| crystal | space group | system | method | DFT formation energy E$_{form}$ (BEEF-vdW) [eV per atom] | BEEF-vdW ensemble standard deviation of the formation energy [eV per atom] | ensemble error estimate for the energy with respect to the mixture of competing phases [meV/atom] | ensemble fraction with E < E(competing-phase mixture) [%] |
|---|---|---|---|---|---|---|---|
| Sr$_{3}$CoNbN$_{4}$ | P2$_{1}$/c | compare: mixture | BEEF-vdW | -0.854 | 0.243 | 9 | 0.00 |